First-principles data

r²SCAN predicts that SnGaMg₂ (space group I4/mmm) has a unit cell volume (Z = 2) of 168.4 Å³ and a volume per atom of 21.04 Å³.

GGA-PBEsol gives Al₂RuB₂ (space group P4/mbm) a unit-cell volume (Z = 2) of 102.6 Å³ and a volume per atom of 10.26 Å³.

LDA gives MgBeGe2P4 (space group C2) a unit-cell volume (Z = 2) of 306.5 Å³.

r2SCAN+rVV10 predicts that NaTlSr2Cl6 (space group R3) has a unit-cell volume (hexagonal axes, Z = 3) of 925.2 Å³ and a volume per atom of 30.84 Å³.

WC predicts that Fe₅Hf₄Sc (space group P4/mmm) has a cell volume of 149.6 Å³ and a number of formula units Z of 1.

r²SCAN predicts that Cu3MoAsSe3 (space group R3m) has a volume of the unit cell (hexagonal axes) of 522.7 Å³ and a number of formula units Z of 3.

Stillinger-Weber (force field) gives Cd₃S₂Se (space group Cc) a cell volume V (24 atoms) of 618.1 Å³.

r²SCAN gives Ni₄Pd₃Cu₃La₂ (space group Cmmm) a cell volume (Z = 2) of 378.1 Å³.